Simulation summary

With full matrix elements in PBEsol, on HSE06's bands, we obtain for monoclinic Cu₂ZnSiTe₂S₂ (C2) a full-matrix-element electron mobility of 940 cm² V⁻¹ s⁻¹.
Calculations on hexagonal ZrCl₂ (zirconium chloride) (P6₃/mmc) with full matrix elements in PBEsol, on HSE06's bands yield a full-matrix-element electron mobility of 83 cm² V⁻¹ s⁻¹ and a hole mobility μh (full matrix elements) of 490 cm² V⁻¹ s⁻¹.